First-principles data

Crystal, Symmetry, Method, Remark, Result
"amorphous La2O3–ZrO2–Ta2O5 (31.5 mol% La2O3, 46.2 mol% ZrO2, 22.3 mol% Ta2O5)", -, r2SCAN+rVV10, a learned potential made the glass, S_vib(300 K) 2.62 k_B per atom; phonon zero-point energy 63.1 meV atom⁻¹
Nb2Cu2GeSi, P4mm, r2SCAN, -, E_above_hull 0.0 meV atom⁻¹; cohesive energy E_c 5.30 eV per atom; electronic DOS g(E_F) 0.17 per eV per atom; unrenormalised electronic heat capacity coefficient 2.40 mJ/(mol K²); ρ_calc 7.99 g/cm³
ordered Co5Si0.5Ge0.5, C2/m, PBEsol+DMFT, -, Sommerfeld parameter γ 63.24 mJ/(mol K²)
Ca3CoRhO6, P-1, r2SCAN+U, -, C_V at 50 K 30 J/(mol K); C_V at 100 K 98 J/(mol K); C_V at 200 K 184 J/(mol K); C_V at 298 K 223 J/(mol K); C_V at 600 K 260 J/(mol K); C_V at 1000 K 268 J/(mol K)
La2NiGa, Amm2, PBEsol+DMFT, -, Sommerfeld parameter γ 12.512 mJ/(mol K²)
LaCe3Pm2N6, C2/m, r2SCAN, -, E_above_hull 3 meV atom⁻¹; electronic DOS g(E_F) 0.54 per eV per atom; unrenormalised electronic heat capacity coefficient 15.1 mJ/(mol K²); ρ_calc 7.73 g/cm³; net magnetic moment excluding Pm 4f moments 0.00 μB per formula unit
VNi5P, P4/mmm, PBEsol+DMFT, -, Sommerfeld parameter γ 41.587 mJ/(mol K²)
amorphous Ti55La27Nb18 (at.%), -, r2SCAN, a learned potential made the glass; the alloy has partly unmixed, S_vib(300 K) 4.79 k_B per atom; phonon zero-point energy 25.9 meV atom⁻¹